Ta4Ru5In (P4/mmm) by r2SCAN -> mean interband ε2 from 800 to 2500 nm 31
tetragonal ZnRu₄Ta₃ (No. 123) by r2SCAN -> mean interband ε2 from 800 to 2500 nm 25
tetragonal Zr₃C₂N (No. 139) by r2SCAN -> mean interband ε2 from 800 to 2500 nm 6.7
trigonal Ga₂Au₂ScY (No. 164) by r2SCAN -> mean interband ε2 from 800 to 2500 nm 27
HfCu2Au2 (R-3m) by r2SCAN -> mean interband ε2 from 800 to 2500 nm 21
rhombohedral Ir₃Nb₂Mg₂ (No. 166) by r2SCAN -> mean interband ε2 from 800 to 2500 nm 21
tetragonal HfGeTe (No. 129) by r2SCAN -> mean interband ε2 from 800 to 2500 nm 7.6
orthorhombic Nb₂Hf₃B₆ (No. 65) by r2SCAN -> mean interband ε2 from 800 to 2500 nm 21
tetragonal Ga₈CoZr₂ (No. 123) by r2SCAN -> mean interband ε2 from 800 to 2500 nm 39
Zr3RhGa5 (P-62m) by r2SCAN -> mean interband ε2 from 800 to 2500 nm 22
orthorhombic Ag₅CuCa₆ (No. 65) by r2SCAN -> mean interband ε2 from 800 to 2500 nm 3.6
tetragonal Ga₂Cr (No. 123) by r2SCAN -> mean interband ε2 from 800 to 2500 nm 9.1
orthorhombic SnRh₅Zr₂ (No. 55) by r2SCAN -> mean interband ε2 from 800 to 2500 nm 25
orthorhombic Al₅Au₃Y₂ (No. 72) by r2SCAN -> mean interband ε2 from 800 to 2500 nm 36
YbVO3 (P-1) by r2SCAN+U -> mean interband ε2 from 800 to 2500 nm 5.1
tetragonal Pd₄SrBa₂Sb₃ (No. 115) by r2SCAN+rVV10 -> mean interband ε2 from 800 to 2500 nm 19